Computed values

Cr₂NaK₃O₈ in C2/c, monoclinic
functional: r²SCAN
unsigned quadrupole coupling constant (QCC) of Cr: 5.66 MHz
position of the highest-frequency peak in the chromium NQR spectrum: 3.05 MHz

GdCsP₄O₁₂ in P2₁/c, monoclinic
functional: r²SCAN
unsigned quadrupole coupling constant (QCC) of Gd: 364 MHz
position of the highest-frequency peak in the gadolinium NQR spectrum: 199 MHz

GaZnSc in P6₃/mmc, hexagonal
functional: r²SCAN
unsigned quadrupole coupling constant (QCC) of Zn: 16.4 MHz
position of the highest-frequency peak in the zinc NQR spectrum: 4.91 MHz
principal EFG component Vzz at the Ga site: 5.93 ×10²¹ V/m²
ηQ(Ga): 0.00
unsigned quadrupole coupling constant (QCC) of Ga: 24.5 MHz
position of the highest-frequency peak in the gallium NQR spectrum: 12.3 MHz

TiSc₂B₆ in P6/mmm, hexagonal
functional: r²SCAN
unsigned quadrupole coupling constant (QCC) of Ti: 16.5 MHz
position of the highest-frequency peak in the titanium NQR spectrum: 3.53 MHz
principal EFG component Vzz at the B site: 0.50 ×10²¹ V/m²
ηQ(B): 0.90
unsigned quadrupole coupling constant (QCC) of B: 0.492 MHz
position of the highest-frequency peak in the boron NQR spectrum: 0.277 MHz

CsCrCl3 in C2/c
functional: r2SCAN+U+rVV10
unsigned quadrupole coupling constant (QCC) of Cr: 24.9 MHz
position of the highest-frequency peak in the chromium NQR spectrum: 12.8 MHz

La2Cu3GaGe4 in P-4m2
functional: r²SCAN
unsigned quadrupole coupling constant (QCC) of Ga: 19.1 MHz
position of the highest-frequency peak in the gallium NQR spectrum: 9.56 MHz

Li2PdO2 in Immm
functional: r²SCAN
unsigned quadrupole coupling constant (QCC) of O: 5.76 MHz
position of the highest-frequency peak in the oxygen NQR spectrum: 1.71 MHz

CeNaK₂Cl₆ in P2₁/c, monoclinic
functional: r2SCAN+U
unsigned quadrupole coupling constant (QCC) of Na: 0.278 MHz
position of the highest-frequency peak in the sodium NQR spectrum: 0.150 MHz

IrBiAs in P21/c
functional: r²SCAN
unsigned quadrupole coupling constant (QCC) of As: 75.5 MHz
position of the highest-frequency peak in the arsenic NQR spectrum: 39.1 MHz

Sc8CP3S3 in R-3m
functional: r²SCAN
unsigned quadrupole coupling constant (QCC) of S: 1.33 MHz
position of the highest-frequency peak in the sulfur NQR spectrum: 0.667 MHz

Cu₂VNbGe₄ in P4mm, tetragonal
functional: r²SCAN
unsigned quadrupole coupling constant (QCC) of V: 3.20 MHz
position of the highest-frequency peak in the vanadium NQR spectrum: 0.685 MHz
principal EFG component Vzz at the Cu site: 2.10 ×10²¹ V/m²
ηQ(Cu): 0.05
unsigned quadrupole coupling constant (QCC) of Cu: 11.2 MHz
position of the highest-frequency peak in the copper NQR spectrum: 5.58 MHz

CuCo₂P₂O₈ in P1̄, triclinic
functional: r2SCAN+U
unsigned quadrupole coupling constant (QCC) of Co: 71.9 MHz
position of the highest-frequency peak in the cobalt NQR spectrum: 15.2 MHz
principal EFG component Vzz at the P site: -1.76 ×10²¹ V/m²
ηQ(P): 0.29

Ir₄MgCa₂P₃ in P4̄m2, tetragonal
functional: r²SCAN
unsigned quadrupole coupling constant (QCC) of Mg: 2.48 MHz
position of the highest-frequency peak in the magnesium NQR spectrum: 0.745 MHz

NiCaBa in C2/m, monoclinic
functional: r2SCAN+rVV10
unsigned quadrupole coupling constant (QCC) of Ca: 2.50 MHz
position of the highest-frequency peak in the calcium NQR spectrum: 0.505 MHz
principal EFG component Vzz at the Ni site: 1.91 ×10²¹ V/m²
ηQ(Ni): 0.01
unsigned quadrupole coupling constant (QCC) of Ni: 7.47 MHz
position of the highest-frequency peak in the nickel NQR spectrum: 3.73 MHz

CsNbCl6 in C2/c
functional: r2SCAN+rVV10
unsigned quadrupole coupling constant (QCC) of Nb: 3.06 MHz
position of the highest-frequency peak in the niobium NQR spectrum: 0.506 MHz

BaPd2Ga3 in Cmcm
functional: r²SCAN
unsigned quadrupole coupling constant (QCC) of Pd: 66.8 MHz
position of the highest-frequency peak in the palladium NQR spectrum: 18.9 MHz

Ga₂Zn₂Ag₄Mg in C2/m, monoclinic
functional: r²SCAN
unsigned quadrupole coupling constant (QCC) of Zn: 3.74 MHz
position of the highest-frequency peak in the zinc NQR spectrum: 1.04 MHz
principal EFG component Vzz at the Ga site: 2.68 ×10²¹ V/m²
ηQ(Ga): 0.25
unsigned quadrupole coupling constant (QCC) of Ga: 11.1 MHz
position of the highest-frequency peak in the gallium NQR spectrum: 5.59 MHz

Bi₂GaAu₃ in Imm2, orthorhombic
functional: r²SCAN
unsigned quadrupole coupling constant (QCC) of Bi: 145 MHz
position of the highest-frequency peak in the bismuth NQR spectrum: 24.2 MHz

Nb2CoRu5B2 in P4/mbm
functional: r²SCAN
unsigned quadrupole coupling constant (QCC) of Co: 18.8 MHz
position of the highest-frequency peak in the cobalt NQR spectrum: 4.03 MHz
principal EFG component Vzz at the B site: 0.23 ×10²¹ V/m²
ηQ(B): 0.51
unsigned quadrupole coupling constant (QCC) of B: 0.221 MHz
position of the highest-frequency peak in the boron NQR spectrum: 0.115 MHz

La₂CaSb₂ in P4/mbm, tetragonal
functional: r2SCAN+rVV10
unsigned quadrupole coupling constant (QCC) of La: 42.6 MHz
position of the highest-frequency peak in the lanthanum NQR spectrum: 9.00 MHz
principal EFG component Vzz at the Sb site: 1.57 ×10²¹ V/m²
ηQ(Sb): 0.48
unsigned quadrupole coupling constant (QCC) of Sb: 20.6 MHz
position of the highest-frequency peak in the antimony NQR spectrum: 5.94 MHz

CuZrSiP in P4/nmm, tetragonal
functional: r²SCAN
unsigned quadrupole coupling constant (QCC) of Cu: 7.45 MHz
position of the highest-frequency peak in the copper NQR spectrum: 3.72 MHz
principal EFG component Vzz at the Si site: -5.05 ×10²¹ V/m²
ηQ(Si): 0.00
principal EFG component Vzz at the P site: 3.80 ×10²¹ V/m²
ηQ(P): 0.00

Pt₂CoTi in P4/mmm, tetragonal
functional: r²SCAN
unsigned quadrupole coupling constant (QCC) of Co: 18.6 MHz
position of the highest-frequency peak in the cobalt NQR spectrum: 3.99 MHz

Hf4SnPN2 in P-6m2
functional: r²SCAN
unsigned quadrupole coupling constant (QCC) of N: 0.135 MHz
position of the highest-frequency peak in the nitrogen NQR spectrum: 0.101 MHz

Mn₂TaTi in P4/mmm, tetragonal
functional: r²SCAN
unsigned quadrupole coupling constant (QCC) of Ta: 215 MHz
position of the highest-frequency peak in the tantalum NQR spectrum: 46.0 MHz
principal EFG component Vzz at the Mn site: -0.52 ×10²¹ V/m²
ηQ(Mn): 0.44
unsigned quadrupole coupling constant (QCC) of Mn: 4.12 MHz
position of the highest-frequency peak in the manganese NQR spectrum: 1.19 MHz

RuTiSi in Pnma, orthorhombic
functional: r²SCAN
unsigned quadrupole coupling constant (QCC) of Ru: 36.0 MHz
position of the highest-frequency peak in the ruthenium NQR spectrum: 9.73 MHz
principal EFG component Vzz at the Si site: 2.45 ×10²¹ V/m²
ηQ(Si): 0.21

RbMgPO₄·6H₂O in Pmn2₁, orthorhombic
functional: r2SCAN+rVV10
unsigned quadrupole coupling constant (QCC) of Mg: 3.80 MHz
position of the highest-frequency peak in the magnesium NQR spectrum: 1.12 MHz
principal EFG component Vzz at the P site: -0.77 ×10²¹ V/m²
ηQ(P): 0.85

BaPd2InGa in P4/nmm
functional: r²SCAN
unsigned quadrupole coupling constant (QCC) of In: 61.9 MHz
position of the highest-frequency peak in the indium NQR spectrum: 10.3 MHz
principal EFG component Vzz at the Ga site: 6.39 ×10²¹ V/m²
ηQ(Ga): 0.00
unsigned quadrupole coupling constant (QCC) of Ga: 26.4 MHz
position of the highest-frequency peak in the gallium NQR spectrum: 13.2 MHz

Zn₆Mg₂Sc in P6/mmm, hexagonal
functional: r²SCAN
unsigned quadrupole coupling constant (QCC) of Mg: 1.41 MHz
position of the highest-frequency peak in the magnesium NQR spectrum: 0.424 MHz
principal EFG component Vzz at the Zn site: 6.04 ×10²¹ V/m²
ηQ(Zn): 0.91
unsigned quadrupole coupling constant (QCC) of Zn: 17.8 MHz
position of the highest-frequency peak in the zinc NQR spectrum: 4.78 MHz

RbSbC₂O₆ in C2/c, monoclinic
functional: r²SCAN
unsigned quadrupole coupling constant (QCC) of Sb: 389 MHz
position of the highest-frequency peak in the antimony NQR spectrum: 111 MHz
principal EFG component Vzz at the C site: 2.60 ×10²¹ V/m²
ηQ(C): 0.79

anti-rutile Ti₂N
functional: r²SCAN
unsigned quadrupole coupling constant (QCC) of N: 0.167 MHz
position of the highest-frequency peak in the nitrogen NQR spectrum: 0.126 MHz

CaLa2SnO6 in R-3
functional: r²SCAN
unsigned quadrupole coupling constant (QCC) of La: 101 MHz
position of the highest-frequency peak in the lanthanum NQR spectrum: 21.7 MHz
principal EFG component Vzz at the Sn site: -0.98 ×10²¹ V/m²
ηQ(Sn): 0.00
principal EFG component Vzz at the O site: 3.76 ×10²¹ V/m²
ηQ(O): 0.87

CaTiN2 in Pmmn
functional: r²SCAN
unsigned quadrupole coupling constant (QCC) of Ti: 10.5 MHz
position of the highest-frequency peak in the titanium NQR spectrum: 2.14 MHz